{"compound": "Ag3CuNi", "space_group": "Cm, monoclinic", "system": "pressure: 4 GPa", "method": "EAM (force field)", "lowest optical phonon at the zone centre (negative if imaginary) [cm⁻¹]": 108.1}